Simulation summary

According to r²SCAN, BiCuSr (space group P-6m2) has a unit cell volume (3 atoms) of 84.23 Å³.
According to r²SCAN+rVV10, Co2LaAs3 (space group Amm2) has a unit cell volume of 212.6 Å³ and a number of atoms in the cell of 12.
At the r²SCAN-L level, Au3Ga2B (space group Pmm2) shows a unit cell volume (Z = 1) of 100.9 Å³ and a volume per atom of 16.82 Å³.
According to GGA-PBE, orthorhombic perovskite SnCdO3 has a unit cell volume (20 atoms) of 257.3 Å³.
At the Stillinger-Weber (force field) level, Cd2SeS (space group Pmc2_1) shows a unit cell volume of 209.8 Å³ and a number of atoms in the cell of 8.
According to MACE-MPA-0 (machine-learned potential), Li3Br2I (space group I4/mmm) has a unit cell volume of 282.1 Å³ and a number of atoms in the cell of 12.
At the r²SCAN level, PbSr2Ba2GeS8 (space group Pm) shows a unit cell volume (14 atoms) of 394.4 Å³.
At the r²SCAN level, Hf3ZrIr12 (space group P4/mmm) shows a unit cell volume of 245.6 Å³ and a number of formula units Z of 1.
According to GGA-PBEsol, Cr2Te3 (space group R-3) has a unit cell volume (hexagonal axes, Z = 6) of 688.7 Å³ and a volume per atom of 22.96 Å³.
According to BEEF-vdW, Zn2PdNi11Mo2 (space group I4/mmm) has a unit cell volume of 388.9 Å³, a number of formula units Z of 2 and a volume per atom of 12.15 Å³.
According to SevenNet-l3i5 (machine-learned potential), α-NaFeO2 (space group R-3m) (remark: not the ground state) has a unit cell volume (hexagonal axes) of 132.0 Å³ and a number of formula units Z of 3.
According to GGA-PBEsol, KNaH2 (space group P4/mmm) has a unit cell volume of 72.18 Å³, a number of atoms in the cell of 4 and a volume per atom of 18.05 Å³.